| compound | functional | Abbe number on HSE06's bands | electronic permittivity by independent particles on HSE06's bands | absorption coefficient at 193 nm on HSE06's bands [per μm] |
|---|---|---|---|---|
| spinel MnCr2O4 | HSE06 with independent particles | 30.3 | 4.15 | 45.19 |